Computed values

According to r2SCAN+rVV10 with HSE06 band edges, a substitutional I impurity at the Se site (I_Se) in BiSiSe3 (R-3) (remark: further charges may be stable) has a transition level above valence band (+1/-1) of 0.96 eV and a transition level below conduction band (+1/-1) of 0.34 eV.
According to DFT-HSE06, B on Al's site next to interstitial N in wurtzite AlN (P63mc) (remark: the host may rearrange around B_Al–N_i(-3); B_Al–N_i(-3) may not be converged) has a transition level above valence band (-1/-3) of 5.11 eV and a transition level below conduction band (-1/-3) of 0.49 eV.
According to DFT-HSE06, Li in an interstitial position (Li_i) in kappa-alumina has a transition level above valence band (+1/0) of 6.96 eV and a transition level below conduction band (+1/0) of 0.04 eV.
At the DFT-HSE06 level, Mg on Ga's site in amorphous Ga2O3 (mean over sites) (remark: this method failed its lab check; a learned potential made the glass) shows a transition level above valence band (0/-1) of 1.04 eV and a transition level below conduction band (0/-1) of 2.71 eV.
At the r2SCAN with HSE06 band edges level, a substitutional C impurity at the S site (C_S) in sphalerite (zinc sulfide) shows a transition level above valence band (+1/0) of 0.45 eV and a transition level below conduction band (+1/0) of 2.92 eV.
At the r2SCAN+rVV10 with HSE06 band edges level, N on Te's site in InSiTe3 (C2/m) (site 8j at 0.24 0.17 0.74) shows a transition level above valence band (+1/-1) of 0.65 eV and a transition level below conduction band (+1/-1) of 0.44 eV.
At the DFT-HSE06 level, Sb on Ge's site in GeS2 (I-42d) shows a transition level above valence band (+1/0) of 1.88 eV, a transition level below conduction band (+1/0) of 1.82 eV, a transition level above valence band (0/-1) of 2.01 eV and a transition level below conduction band (0/-1) of 1.69 eV.
According to DFT-HSE06, F in an interstitial position (F_i) in Nb2O5 glass (mean over sites) (remark: this method failed its lab check; a learned potential made the glass) has a transition level above valence band (0/-1) of 0.91 eV and a transition level below conduction band (0/-1) of 3.41 eV.
According to r2SCAN with HSE06 band edges, a substitutional Nb impurity at the Zr site (Nb_Zr) in Ca2ZrO4 (Pbam) has a transition level above valence band (0/-1) of 5.09 eV and a transition level below conduction band (0/-1) of 0.38 eV.
According to DFT-HSE06, a native Ge interstitial (Ge_i) in Hf3GeO8 (P-43m) has a transition level above valence band (+4/+2) of 3.32 eV, a transition level below conduction band (+4/+2) of 2.78 eV, a transition level above valence band (+2/0) of 3.63 eV, a transition level below conduction band (+2/0) of 2.48 eV, a transition level above valence band (0/-1) of 4.15 eV and a transition level below conduction band (0/-1) of 1.96 eV.
At the DFT-HSE06 level, Fe on Ga's site in Ga2SbP (I-42d) shows a transition level above valence band (0/-1) of 0.36 eV and a transition level below conduction band (0/-1) of 1.24 eV.
At the r2SCAN with HSE06 band edges level, a Cu vacancy defect (Vac_Cu) in CuBO2 (I-42d) (remark: further charges may be stable; Its formation energy is below zero at every Fermi level, so either the crystal takes up this defect in bulk, or a competing phase that would limit it isn't listed) shows a transition level above valence band (0/-1) of 1.11 eV and a transition level below conduction band (0/-1) of 1.80 eV.
According to r2SCAN+rVV10 with HSE06 band edges, a substitutional K impurity at the Ba site (K_Ba) in BaPdS2 (Cmcm) has a transition level above valence band (0/-1) of 0.04 eV and a transition level below conduction band (0/-1) of 1.15 eV.
According to DFT-HSE06, a substitutional Zr impurity at the Sc site (Zr_Sc) in ScInS3 (Cmc21) has a transition level above valence band (+1/0) of 2.00 eV, a transition level below conduction band (+1/0) of 0.67 eV, a transition level above valence band (0/-1) of 2.14 eV and a transition level below conduction band (0/-1) of 0.54 eV.
According to DFT-HSE06, a substitutional Ge impurity at the P site (Ge_P) in orthorhombic silicon phosphide (site 4a at 0 0.0 0.64) has a transition level above valence band (0/-1) of 0.51 eV and a transition level below conduction band (0/-1) of 1.37 eV.
According to r2SCAN with HSE06 band edges, Mg on Ga's site in AgCuGa2Se4 (I-4) (site 2d at 0 0.5 0.75) has a transition level above valence band (0/-1) of 0.05 eV and a transition level below conduction band (0/-1) of 1.26 eV.
According to r2SCAN with HSE06 band edges, an Au vacancy defect (Vac_Au) in gold(III) oxide (Fdd2) (remark: further charges may be stable) has a transition level above valence band (+1/0) of 0.94 eV, a transition level below conduction band (+1/0) of 1.57 eV, a transition level above valence band (0/-1) of 1.47 eV, a transition level below conduction band (0/-1) of 1.05 eV, a transition level above valence band (-1/-2) of 1.90 eV and a transition level below conduction band (-1/-2) of 0.62 eV.
At the DD-RSH-CAM level, O on As's site in CdAs2 (I4122) (remark: further charges may be stable) shows a transition level above valence band (+1/0) of 0.93 eV and a transition level below conduction band (+1/0) of 0.00 eV.
At the DFT-HSE06 level, antisite Ge on the Hg sublattice (Ge_Hg) in Hg2Ge2AsP3 (C2) shows a transition level above valence band (+2/+1) of 0.49 eV, a transition level below conduction band (+2/+1) of 0.00 eV, a transition level above valence band (+1/0) of 0.49 eV and a transition level below conduction band (+1/0) of 0.00 eV.
At the DFT-HSE06 level, a native Zr interstitial (Zr_i) in lanthanum zirconate (C2/m) shows a transition level above valence band (+1/0) of 4.92 eV, a transition level below conduction band (+1/0) of 0.72 eV, a transition level above valence band (0/-1) of 5.46 eV and a transition level below conduction band (0/-1) of 0.18 eV.
At the DFT-HSE06 level, a native Li interstitial (Li_i) in LiBaAs (P-6m2) (remark: further charges may be stable) shows a transition level above valence band (+1/0) of 0.95 eV and a transition level below conduction band (+1/0) of 0.27 eV.
At the r2SCAN with HSE06 band edges level, an O vacancy defect (Vac_O) in YTa3O9 (P21/m) (site 2e at 0.1 0.25 0.98) (remark: further charges may be stable; By its imaginary polar vibration the perfect crystal would distort at 0 K, and these numbers are for the undistorted form) shows a transition level above valence band (+2/+1) of 4.74 eV and a transition level below conduction band (+2/+1) of 0.15 eV.
According to DFT-HSE06, a substitutional C impurity at the N site (C_N) in ordered Sc0.125Al0.875N (Cm) (site 4b at 0.03 0.26 0.18) has a transition level above valence band (+3/+1) of 0.86 eV, a transition level below conduction band (+3/+1) of 4.51 eV, a transition level above valence band (+1/0) of 0.88 eV, a transition level below conduction band (+1/0) of 4.50 eV, a transition level above valence band (0/-1) of 2.46 eV and a transition level below conduction band (0/-1) of 2.92 eV.
According to r2SCAN with HSE06 band edges, a substitutional vanadium impurity at the Ge site in Sr5Ge2N6 (C2/c) (remark: further charges may be stable) has a transition level above valence band (+1/0) of 2.22 eV.
At the DFT-HSE06 level, a substitutional Cl impurity at the O site (Cl_O) in pseudowollastonite-type barium germanate (C2/c) (site 8f at 0.22 0.41 0.39) shows a transition level above valence band (+1/-1) of 3.35 eV and a transition level below conduction band (+1/-1) of 2.07 eV.
According to DFT-HSE06, a substitutional F impurity at the O site (F_O) in ordered Hf0.25Zr0.75O2 (P1) (site 1a at 0.34 0.36 0.4) (remark: further charges may be stable) has a transition level above valence band (+1/-1) of 5.22 eV and a transition level below conduction band (+1/-1) of 0.34 eV.
According to DD-RSH-CAM, an O vacancy defect (Va_O) in Sr2BiV3O11 (P-1) (site 2i at 0.47 0.66 0.41) (remark: further charges may be stable) has a transition level above valence band (+2/+1) of 2.27 eV and a transition level below conduction band (+2/+1) of 3.13 eV.
At the DFT-HSE06 level, a substitutional O impurity at the N site (O_N) in w-indium nitride (remark: further charges may be stable) shows a transition level above valence band (+1/0) of 0.67 eV and a transition level below conduction band (+1/0) of 0.00 eV.
According to r2SCAN with HSE06 band edges, H in an interstitial position (H_i) in Ca2Ge3O8 (C2/m) (remark: further charges may be stable) has a transition level above valence band (+1/-1) of 4.26 eV and a transition level below conduction band (+1/-1) of 0.80 eV.
At the r2SCAN with HSE06 band edges level, a substitutional O impurity at the P site (O_P) in Sr3P14 (P21/c) (site 4e at 0.25 0.0 0.68) shows a transition level above valence band (+1/0) of 1.53 eV, a transition level below conduction band (+1/0) of 1.01 eV, a transition level above valence band (0/-1) of 1.56 eV, a transition level below conduction band (0/-1) of 0.98 eV, a transition level above valence band (-1/-2) of 1.97 eV and a transition level below conduction band (-1/-2) of 0.57 eV.
According to DFT-r2SCAN, the Zr–Ta complex (Zr_Hf–Ta_Hf) in polar orthorhombic hafnium oxide (Pca21) (remark: some electrons of Ta_Hf–Zr_Hf(-4) may be the host's own; some electrons of Ta_Hf–Zr_Hf(-5) may be the host's own; Ta_Hf–Zr_Hf(-5) may not be converged) has a transition level above valence band (-4/-5) of 4.80 eV.
According to DFT-HSE06, a native Sc interstitial (Sc_i) in Y5ScN6 (C2/m) (remark: further charges may be stable) has a transition level above valence band (+3/+2) of 1.07 eV, a transition level below conduction band (+3/+2) of 0.00 eV, a transition level above valence band (+2/+1) of 1.07 eV, a transition level below conduction band (+2/+1) of 0.00 eV, a transition level above valence band (+1/0) of 1.07 eV and a transition level below conduction band (+1/0) of 0.00 eV.